First-principles data

MACE-MPA-0+D3(BJ) (machine-learned potential) run on ordered MoS0.5SeTe0.5 (#8) finished: unit-cell volume (24 atoms) = 495.5 Å³